KCoTiS3 (space group P21/m) by HSE06 → computed direct gap E<sub>g</sub>^dir 1.00 eV
MoO3 (space group R3c), (11-20) surface, ending in 2 O over O, from the bulk band edges by r2SCAN → surface electron affinity 6.2 eV; vs expt.: MoO3 (Pnma): surface electron affinity = 6.4 eV
Ti2FeCoSb2 (space group P-4m2) by r2SCAN → volume 17 Å3/atom
Zn<sub>2</sub>Pd<sub>2</sub>Mg<sub>2</sub>Sc (space group C2/m) by r2SCAN → ρλ along the worst axis 12.2 ×10⁻¹⁶ Ω m²
AlRb<sub>2</sub>Te<sub>3</sub>O<sub>12</sub> (space group R-3m) by r2SCAN → d<sub>NN</sub>(Te–O) 1.87 Å, d<sub>NN</sub>(Al–O) 1.88 Å, d<sub>NN</sub>(Rb–O) 3.02 Å
Co<sub>3</sub>Cr (space group I4/mmm), +0.5% equibiaxial strain in (001) by PBEsol+DMFT → long-time d-shell moment in the paramagnet (maximum over sites) 0.482 μB, maximum instantaneous local moment of a d shell 2.071 μB, quasiparticle mass renormalization 1.651
IrCa<sub>3</sub>NaO<sub>6</sub> (space group R-3c) by r2SCAN → largest magnetic moment from the spin density integrated over an atomic sphere 0.79 μB, stabilization energy of the best altermagnetic state over the best competing magnetic state -1.7 meV per magnetic atom
HfAgZn11 (space group C2/m) by r2SCAN → incompressibility 109 GPa
CrO<sub>5</sub>As (space group P2<sub>1</sub>/c) by r2SCAN+U+rVV10 → electron effective mass for density of states calculations 6.7 m₀, effective DOS N<sub>c</sub> (T = 300 K) 4.4e+20 cm⁻³, energy distance to the next-lowest conduction band with the same spin orientation 0.00 eV, energy separation to the opposite-spin conduction band minimum 0.78 eV, m<sub>h</sub>* 6.3 m₀, density of states effective mass of holes 6.2 m₀
ordered Mg<sub>0.5</sub>Hg<sub>0.5</sub>Te (space group I-42d) by r2SCAN (remark: signs depend on the cell's orientation) → SHG coefficient d<sub>14</sub> 85.7 pm/V
Sr4FeSbO8 (space group Cmmm) by r2SCAN+U and HSE06 (remark: has imaginary modes) → ε(0) 21
SnLi<sub>2</sub>Se<sub>3</sub> (space group Imm2) by PBEsol (remark: doubtful) → ε(0) 9
Sn<sub>6</sub>Ni<sub>6</sub>Sc (space group P6/mmm) by r2SCAN → interband contribution to ε<sub>2</sub> at 3 eV 15, interband contribution to ε<sub>2</sub> at 5 eV 11
Sr2NiCuSb2 (space group P-6m2), 121Sb Mössbauer spectrum by r2SCAN+rVV10 → average Mössbauer isomer shift (IS) referenced to InSb 1.91 mm/s
ScPd5Al (space group P4/mmm) by r2SCAN → C<sub>abs</sub>/V of a small sphere in water (400–700 nm) 10 μm²/μm³, C<sub>abs</sub>/V of a small sphere in water (700–1350 nm) 6.0 μm²/μm³
MgCaGe (space group Pnma), self-trapped hole by r2SCAN (remark: no self-trapped carrier was found) → polaron binding energy 0.00 eV
epsilon-SnCu<sub>3</sub> (space group Pmmn), [010]–[100] shear strain: +4.5% by MACE-MPA-0 (machine-learned potential) → lowest zone-center optical phonon frequency (negative if imaginary) 81.03 cm-1
PtMn (space group P4/mmm), V substituting for Pt, 1 in 16 by HSE06 → density of states N(E) averaged over approximately E<sub>F</sub> ± 0.4 eV 0.294 states/eV per atom, spin polarisation of the electronic states near the Fermi level 5.08 %, cell spin magnetic moment 3.23 μB, maximum spin magnetic moment on a single atom 4.255 μB
LaSeF (space group Pnma), temperature: 300 K by r2SCAN+rVV10 → third-order anharmonic force in classically sampled thermal configurations as a percent of the harmonic force 19, percent 4-phonon contribution to τ⁻¹ of heat-carrying phonons 17, percent of lattice heat conduction due to interband phonon tunneling 6
ZnMg<sub>2</sub>As<sub>2</sub> (space group P3m1) by r2SCAN → max. EO coefficient r<sub>ij</sub> 1.34 pm/V, max. electro-optic FOM (n³r) 49.9 pm/V, maximum electro-optic figure of merit n³r/ε (ε along the field) 1.85 pm/V
NiAs-type ScTe by optPBE-vdW → volume 26 Å3/atom
AlIn<sub>2</sub>Zr (space group P4/mmm) by r2SCAN → partial DOS of Zr 4d states at E<sub>F</sub> per eV and Zr atom 0.85, partial DOS of In 5s states at E<sub>F</sub> per eV and In atom 0.067, partial DOS of In 5p states at E<sub>F</sub> per eV and In atom 0.25, partial DOS of Al 3p states at E<sub>F</sub> per eV and Al atom 0.13
V<sub>2</sub>CaO<sub>6</sub> (space group C2/m), holes by HSE06 + SOC → thermoelectric power (TEP) at 600 K with doping of 1e+18 per cubic centimetre 814 μV/K, thermoelectric power (TEP) at 600 K with doping of 1e+19 per cubic centimetre 616 μV/K, thermoelectric power (TEP) at 600 K with doping of 1e+20 per cubic centimetre 417 μV/K, thermoelectric power (TEP) at 600 K with doping of 1e+21 per cubic centimetre 218 μV/K
Mn6NiRh (space group P4/mmm) by r2SCAN → plasma frequency 3.41 eV, root mean square (RMS) electron velocity on the Fermi surface 3.48 ×10⁵ m/s, ρλ 16.4 ×10⁻¹⁶ Ω m², plasma frequency along the direction where it is lowest 3.18 eV, maximum plasma energy ħω_p 3.84 eV, resistivity–mean free path product along the best axis 14.0 ×10⁻¹⁶ Ω m²
Nb<sub>3</sub>TiZr<sub>3</sub>N<sub>8</sub> (space group R-3m) by r2SCAN → absolute value of eQV_zz/h at the titanium nucleus 3.99 MHz, highest Ti NQR frequency 0.855 MHz, principal EFG component V<sub>zz</sub> at the Nb site -1.07 ×10²¹ V/m², EFG asymmetry parameter η at the Nb site 0.91, absolute value of eQV_zz/h at the niobium nucleus 8.30 MHz, highest Nb NQR frequency 1.29 MHz
FeI<sub>3</sub>Cl<sub>4</sub> (space group Imm2) by r2SCAN+U+rVV10 shifted to the HSE06 gap → computed optical absorption onset relative to E<sub>g</sub> 0.45 eV, threshold energy for direct absorption of 10 per micrometer 2.73 eV, 589 nm absorption coefficient due to k-conserving transitions 0.060 per μm, ideal solar conversion efficiency of a 0.5 micron thick PV cell without phonon-assisted absorption 13.6 %
Pb<sub>2</sub>Sb<sub>2</sub>S<sub>3</sub>Po<sub>2</sub> (space group P-3m1) by optB88-vdW → formation energy per atom -0.4 eV per atom
R-3m KNdS2(10-14) on Pca21 PtGeSe(010) by r2SCAN+rVV10 → ideal work of separation 0.60 J/m², minimum interfacial distance 2.72 Å, interface dipole (ID) -1.36 eV
SrSeO4 (space group P21/c) by LDA → formation energy per atom -2.0 eV per atom; vs expt.: formation enthalpy = -1143 kJ/mol (298 K)
Tl3La2TmS6 (space group C2/m) by HSE06 (remark: 4f levels left out) → computed bandgap energy 2.3 eV
Sn<sub>2</sub>CoY (space group P-1) by r2SCAN → ρλ along the worst axis 87.8 ×10⁻¹⁶ Ω m²
Zn<sub>4</sub>Cu<sub>2</sub>Sr<sub>9</sub>O<sub>14</sub> (space group C2/m), electrons by r2SCAN + SOC → thermoelectric power (TEP) at 900 K with doping of 1e+18 per cubic centimetre -574 μV/K, thermoelectric power (TEP) at 900 K with doping of 1e+19 per cubic centimetre -376 μV/K, thermoelectric power (TEP) at 900 K with doping of 1e+20 per cubic centimetre -183 μV/K